DFT results

| compound | symmetry | case | method | electronic heat capacity coefficient γ [mJ/(mol K²)] |
|---|---|---|---|---|
| Al3VC2P2 | P-3m1 | - | PBEsol+DMFT | 8.912 |
| rhombohedral NiSiP2 | R3m | - | PBEsol+DMFT | 4.292 |
| orthorhombic cobalt monogermanide (CoGe) | Pnma | (100)-oriented surface, 8.0 Å film | PBEsol+DMFT | 17.540 |
| orthorhombic TaTiP | Pnma | - | PBEsol+DMFT | 3.594 |
| hexagonal molybdenum digermanide (MoGe2) | P6222 | - | PBEsol+DMFT | 0.993 |
| TiCo3 | - | film, in (0001) orientation,, about 8 Å thick, with Pt for the outermost Ti | PBEsol+DMFT | 36.220 |
| tetragonal Ti3In | I4/mmm | - | PBEsol+DMFT | 10.120 |
| trigonal TiWS2Te2 | P3m1 | - | PBEsol+DMFT | 5.100 |
| monoclinic CoTi2S4 | C2/m | - | PBEsol+DMFT | 18.599 |
| tetragonal HfNi7As2 | I4/mmm | - | PBEsol+DMFT | 21.19 |
| cubic NbSi | P213 | - | PBEsol+DMFT | 2.670 |
| 1T-palladium diselenide (PdSe2) | P-3m1 | - | PBEsol+DMFT | 3.027 |
| MoW5 | C2/m | - | PBEsol+DMFT | 6.960 |
| monoclinic PdPtBi2O8 | P2/m | - | PBEsol+DMFT | 11.90 |
| Mo3Ir | Pm-3n | - | PBEsol+DMFT | 11.768 |
| tetragonal Ni2CuAl | I4/mmm | -0.5% biaxial strain in the (001) plane | PBEsol+DMFT | 3.400 |
| Nb6MoW3 | Amm2 | - | PBEsol+DMFT | 17.86 |
| tetragonal Sn2NbPbO6 | P4mm | - | PBEsol+DMFT | 4.50 |
| tetragonal Pt4Ni3Ga(100) surface | I4/mmm | 5.8 Å film | PBEsol+DMFT | 78.080 |
| trigonal TaNbVN3 | P3m1 | +1.5% biaxial strain in the (0001) plane | PBEsol+DMFT | 1.164 |
| hexagonal ScTiB4 | P6/mmm | 1 + 1 superlattice | PBEsol+DMFT | 3.708 |
| trigonal Ta2WMoN4 | P3m1 | - | PBEsol+DMFT | 6.744 |
| tetragonal Ti2Mo | I4/mmm | - | PBEsol+DMFT | 14.634 |
| tetragonal Ti2Ir3Ni2Al3 | P4mm | - | PBEsol+DMFT | 19.73 |
| rhombohedral Zr4Ir2Co | R-3m | - | PBEsol+DMFT | 27.510 |
| cubic CrRh3 | Pm-3m | +1% biaxial strain in the (001) plane | PBEsol+DMFT | 31.192 |
| cubic YRu | Pm-3m | - | PBEsol+DMFT | 3.500 |
| rhombohedral Ti2Ta3 | R-3m | - | PBEsol+DMFT | 20.740 |
| hexagonal Al2CoSn | P63/mmc | - | PBEsol+DMFT | 6.840 |
| tetragonal HfCo2Cu | P4/mmm | on the lattice of HfRh2Cu | PBEsol+DMFT | 40.16 |
| LaCo | P63/mmc | - | PBEsol+DMFT | 16.790 |
| tetragonal CaRuAsF | P4/nmm | - | PBEsol+DMFT | 2.560 |